We ran r²SCAN on Zr₃PdIn₄ (space group P4/mmm, no. 123) and found that its C11 is 165 GPa, its C12 is 68.0 GPa, its C13 is 87.0 GPa, its C33 is 146 GPa, its C44 is 80.5 GPa and its C66 is 41.8 GPa.

When the Mo 3d5/2 core level of TaMoN (space group P4/nmm, no. 129) is calculated with HSE, the binding energy below the Fermi energy is 226.68 eV.

We ran r2SCAN+rVV10 on TlYCl₄ (space group C2/c, no. 15) and found that its ΔHf is -2.20 eV/atom.

When the neutral zinc self-interstitial in HgZn₅Te₆ (space group P4̄m2, no. 115) (24-atom supercell) is calculated with r²SCAN, the calculated ε(lowest unoccupied) − ε(highest occupied) is 0.000 eV.